Computed values

We ran r2SCAN on ZrNi2Si2 (I4/mmm) and found that its N(E) within ~0.2 eV of E$_F$ is 0.546 states/eV per atom, its orientationally averaged unscreened plasma frequency is 5.355 eV, its Drude ħω_p (ab-plane component) is 4.673 eV, its unscreened plasma frequency along c is 6.508 eV, its mean ρ$_0$ × λ over crystal directions is 9.648 10⁻¹⁶ Ω m² and its in-plane ρ$_0$ × λ (⊥ c) is 11.72 10⁻¹⁶ Ω m². We ran r2SCAN+U on CoMnSc2O6 (P21/c) (at 600 K) and found that its upper cut-off frequency enclosing 50% of the integrated spectral thermal conductivity κ(ω) is 80 cm-1 and its upper cut-off frequency enclosing 90% of the integrated spectral thermal conductivity κ(ω) is 373 cm-1.